First-principles data

HSeY (P-6m2) by r2SCAN+rVV10 -> volume of the conventional unit cell 49.47 Å³, number of atoms in the cell 3
V3Rh5 (Amm2) by OFR2 -> volume of the unit cell 213.1 Å³, number of atoms in the cell 16